Calculated properties

[r²SCAN+rVV10] In3S3Tl (Pnnm), temperature: 300: lattice contribution to the thermal conductivity at 300 K (directional average, single isotope per element, r2SCAN + BTE) = 1.12 W m⁻¹ K⁻¹, τ_4ph⁻¹/τ_tot⁻¹ for heat-carrying modes (r2SCAN-BTE, T = 300 K) = 12.0 %, phonon MFP at 50% of cumulative κ_L at 300 K from the Boltzmann transport equation with r2SCAN = 21.8 nm
[r²SCAN+D4] ikunolite (Bi4S3) (R-3m) (remark: without scattering by electrons; metallic, and in good metals electrons carry most of the heat; the lattice part leaves out scattering by electrons, so may be too high): lattice contribution to the thermal conductivity at 300 K (directional average, single isotope per element, r2SCAN + BTE) = 1.48 W m⁻¹ K⁻¹, lattice thermal conductivity along the most conductive direction at 300 K (dispersion-corrected r2SCAN) = 2.0 W m⁻¹ K⁻¹